Simulation summary

MACE-MPA-0 (machine-learned potential) gives intermetallic Pd₄NiAu in #123 a lowest optical phonon frequency at Γ (imaginary shown as negative) of 62.52 cm⁻¹.
r²SCAN+rVV10 gives At₂SnY₂ in #166 an ab-plane hole mass of 0.48 m_e and a hole effective mass along c of 5.5 m_e.
HSE06 gives ZrVS3Se in P3m1 (on the lattice of ZrSnS3Se) a calculated band gap of 0.00 eV.
r²SCAN+rVV10 predicts that Rb2MnTe2 in Ibam (at 300 K) has a frequency at 50% cumulative lattice thermal conductivity for 100 nm grains of 29 cm⁻¹ and a frequency at 90% cumulative lattice thermal conductivity for 100 nm grains of 74 cm⁻¹.
PBEsol+DMFT predicts that a neutral O vacancy (site 2 of 2) in Sc₂CoSnO₆ (scandium cobalt tin oxide) in #146 (40-atom cell) has a largest long-lived d-shell local moment in the paramagnetic state of 2.884 μB and a largest instantaneous d-shell magnetic moment of 2.912 μB.
r²SCAN with HSE06 band edges gives a native Cu interstitial in CaCu₂O₄ (calcium copper oxide) in #88 a free-to-bound emission linewidth at 300 K (hole capture in charge state +1) of 0.24 eV.
r2SCAN gives Ba2Au2SnAs in P-6m2 a magnetization of 0.017 T and an electron spin polarisation at εF of -55 %.
r²SCAN+rVV10 gives Si(111) (Fd-3m) with a CuAu₃(111) (Pm-3m) overlayer (remark: this method failed a lab check: work of separation) an interface separation energy of 2.66 J m-2.
r2SCAN gives K₂PbO₃ (potassium lead oxide) in #62 (at 300 K) a median group velocity of heat-carrying phonons along the direction of highest thermal conductivity of 2.0 km/s and a median lifetime of heat-carrying phonons along the direction of highest thermal conductivity of 3.2 ps.
PET-OMAD-S (machine-learned potential) gives Cs2Ca2AsBi in P4mm a Voigt–Reuss–Hill shear modulus of 10.24 GPa, an isotropic Young's modulus in the Voigt–Reuss–Hill (VRH) scheme of 25.87 GPa, an elastic stiffness constant C11 of 37.66 GPa, an elastic stiffness constant C12 of 7.18 GPa, an elastic stiffness constant C13 of 11.89 GPa and an elastic stiffness constant C33 of 27.60 GPa.
r2SCAN predicts that intermetallic Sr₂Ag₄Ga₃Al in #115 has a strontium electric field gradient (Vzz) of 1.30 ×10²¹ V/m², a ηQ(Sr) of 0.48, a Sr NQCC (absolute value) of 9.60 MHz, a highest-frequency Sr NQR line of 1.57 MHz, an aluminum electric field gradient (Vzz) of -1.53 ×10²¹ V/m² and a ηQ(Al) of 0.00.
r²SCAN+rVV10 gives Mg₅Al₂Sb₆ (magnesium aluminum antimonide) in #55 an elastic shear modulus of 11.4 GPa, a Young's modulus (Y) of 31.5 GPa, a Poisson coefficient of 0.39, a mass density of 4.52 g cm⁻³, an inverse volume compressibility of 46.2 GPa and a universal anisotropy of 12.
r²SCAN+rVV10 predicts that the (110) surface of cubic GeTe in Fm-3m (ending in half a plane of GeTe over GeTe) has a Δz of surface Ge (positive away from the slab center) of -0.32 Å and a Δz of surface Te (positive away from the slab center) of 0.04 Å.
r²SCAN+rVV10 predicts that Ba₂BiTe (barium bismuth telluride) in #63 has a Ba 5d PDOS at EF (states/eV/Ba atom) of 0.061, a Bi 6s PDOS at EF (states/eV/Bi atom) of 0.010, a Bi 6p PDOS at EF (states/eV/Bi atom) of 0.23, a Te 5s PDOS at EF (states/eV/Te atom) of 0.001 and a Te 5p PDOS at EF (states/eV/Te atom) of 0.007.
r2SCAN predicts that BCMn₂Zr in #63 has a ⟨ε2^inter⟩ (800–2500 nm) of 43.
r2SCAN gives Dy₅Ga₃O₁₂ (dysprosium gallium oxide) in #230 a formation enthalpy of -3.24 eV per atom.
r2SCAN gives Tm₆RuO₁₂ (thulium ruthenium oxide) in #148 a magnetic moment at the ruthenium sites with 4f moments omitted of 1.11 μB.
r2SCAN predicts that intermetallic SrAg₂GaAl in #44 has a N(EF) of 0.34 per eV per atom.
r2SCAN predicts that Pd₅BiAs (palladium bismuth arsenide) in #123 has a DOS at EF with SOC of 0.58 per eV per atom.
r2SCAN gives RbLiSO₃·2H₂O in #8 an E_above_hull of 47 meV/atom, an energy of cohesion of 3.87 eV per atom and a mass density of 2.43 g cm⁻³.
LAK gives ScGaN₂ (scandium gallium nitride) in #8 (+1% uniaxial strain along [010]) a calculated smallest direct gap of 2.580 eV.
HSE06+SOC predicts that InS₆Sb₃ in #11 has an undoped electrical conductivity over relaxation time at 900 K of 0.00029 ×10¹⁸ per Ω m s.
r²SCAN+U+rVV10 gives BrFeO₅Te₂ in #14 a calculated band gap of 2.14 eV.
r2SCAN predicts that intermetallic ZrIrPdGa in #216 has a lightness in the CIE L*a*b* color space of 70, a CIE a* of 4, a b* coordinate in CIELAB colour space of 1 and a CIELAB chroma of 4.
r2SCAN predicts that AlCuMg₃Y₃Zn in #174 has an unscreened Drude plasma frequency ħω_p of 3.20 eV, a lowest bare plasma energy over all polarisations of 1.91 eV, an energy of the lowest-lying plasmon of 3.73 eV, a width of the transparency window above the plasmon of 0.00 eV, a −ε1/ε2 at 633 nm of 0.58 and a solar-weighted absorptance of an optically thick sample of 36 %.
r²SCAN+rVV10 predicts that C₂H₅N₄Cl in #4 has an E_above_hull of 339 meV/atom, an energy of cohesion of 4.04 eV per atom and a mass density of 1.55 g cm⁻³.
MACE-MPA-0 (machine-learned potential) gives intermetallic RhCo₃Ir₅ in #44 an atomic volume of 13.4 Å3/atom.
HSE06 gives NH6PO4 in I-42d a calculated band gap of 7.54 eV. Experiment gives it an optical gap of 6.8 eV (approximate one-photon absorption edge).
r²SCAN+rVV10 predicts that AsIrLa₄S₂ in #10 has a DOS at EF with SOC of 0.70 per eV per atom.
r2SCAN predicts that intermetallic Mg₅HfPt₆ in #65 has a DOS at EF with SOC of 0.23 per eV per atom and an E_coh (SOC) of 4.72 eV per atom.
MS-PBEl gives AuCu₂AlS₄ (gold copper aluminum sulfide) in #121 a DOS within ~0.4 eV of EF of 0.598 states/eV per atom.
HSE06 gives intermetallic HfRu₄Sn₃ in #139 a calculated band gap of 0.00 eV.